Simulation summary

Within BSE on r2SCAN, Ca$_2$Ni$_3$O$_8$ (space group C2/m) (element: O, site: O2) is found to have a depth of the O K edge's first peak under the conduction band by the Bethe-Salpeter equation of 1.3 eV and a linear dichroism of the O K edge of 6.07 Mb.